Calculated properties

formula; symmetry; system; functional; remark; result
Sr₆CaZr(BO₃)₆; R3̄, No. 148; aluminum substitutional on zirconium; r2SCAN with HSE06 band edges; further charges may be stable; "zero phonon line (electron capture at charge 0) 4.54 eV; relaxation energy (electron capture at charge 0) 1.40 eV; mean phonon energy (electron capture at charge 0) 79 meV; lower bound on the Huang Rhys factor (electron capture at charge 0) 17.8; classical barrier to nonradiative capture (electron capture at charge 0) 1.75 eV; emission peak if radiative (electron capture at charge 0) 3.14 eV"
Fe₂Pd₉Sn; P4/mmm, No. 123; -; r²SCAN; -; states at the Fermi level 0.46 per eV per atom